First-principles data

| compound | symmetry | system | functional | remark | result | experiment |
|---|---|---|---|---|---|---|
| tetragonal LiScCo₂Pd₂Sn₂ | P4mm | - | DFT-r2SCAN | - | density ρ 8.31 g/cm^3; energy relative to competing phases 92 meV atom⁻¹; cohesive energy per atom 4.18 eV/atom; DOS at EF 0.39 per eV per atom | - |
| Ti7WN8 | Fm-3m | - | DFT-r2SCAN | - | density ρ 6.86 g/cm^3; cohesive energy per atom 6.65 eV/atom; DOS at EF 0.41 per eV per atom | - |
| orthorhombic Rb₂PtCd | Cmcm | - | DFT-r2SCAN | - | density ρ 5.86 g/cm^3; energy relative to competing phases 102 meV atom⁻¹; cohesive energy per atom 2.17 eV/atom; DOS at EF 0.28 per eV per atom | - |
| La2CoSn4 | Amm2 | - | DFT-r2SCAN | - | density ρ 7.25 g/cm^3; energy relative to competing phases 6 meV atom⁻¹; cohesive energy per atom 4.28 eV/atom; DOS at EF 0.40 per eV per atom | - |
| orthorhombic Rh₄SnSb | Cmcm | - | DFT-r2SCAN | - | density ρ 11.33 g/cm^3; energy relative to competing phases 36 meV atom⁻¹; cohesive energy per atom 4.94 eV/atom; DOS at EF 0.70 per eV per atom | - |
| triclinic Ba₄TiN₄ | P1̄ | - | DFT-r2SCAN | - | density ρ 5.53 g/cm^3; energy relative to competing phases 40 meV atom⁻¹; cohesive energy per atom 4.58 eV/atom | - |
| non-crystalline Si₂₁.₂Ge₈.₂B₄.₈O₆₅.₉ | - | - | r2SCAN+rVV10 | a learned potential made the glass | density ρ 2.56 g/cm^3 | - |
| Co2Sn2Ge | P6/mmm | no spin | DFT-r2SCAN | - | density ρ 7.51 g/cm^3; cohesive energy per atom 3.95 eV/atom; DOS at EF 0.402 per eV per atom | - |
| milotaite (PdSbSe) | - | - | DFT-PBEsol | - | density ρ 8.11 g/cm^3; energy relative to competing phases -70 meV atom⁻¹; DOS at EF 0.41 per eV per atom | density = 8.09 g/cm³ (milotaite, calculated from X-ray cell) |
| tetragonal RbNaLi₂Te₂ | P4mm | - | DFT-r2SCAN | - | density ρ 3.427 g/cm^3; mean NN distance 3.007 Å; length of lattice vector a 4.678 Å; cell length c 8.360 Å; average of the 4 shortest interatomic distances from the Te site 2.835 Å | - |
| cubic AlTi₇N₈ | Fm3̄m | - | DFT-r2SCAN | - | density ρ 5.26 g/cm^3; energy relative to competing phases 72 meV atom⁻¹; cohesive energy per atom 6.50 eV/atom; DOS at EF 0.42 per eV per atom | - |
| triclinic C₄N₅Se₃ | P1̄ | - | r2SCAN+D3(BJ) | - | density ρ 3.368 g/cm^3; mean NN distance 1.475 Å; length of lattice vector a 4.272 Å; unit-cell parameter b 8.583 Å; cell length c 10.14 Å; average of the 2 shortest interatomic distances from the Se site 1.819 Å | - |